Simulation summary

HSEsol predicts that the La-Y-Pt-Zn compound LaYPtZn (Amm2) has a density of states within about 0.2 eV of the Fermi energy of 0.718 states/eV per atom and a mean magnitude of the group velocity on the Fermi surface of 3.472 10⁵ m/s.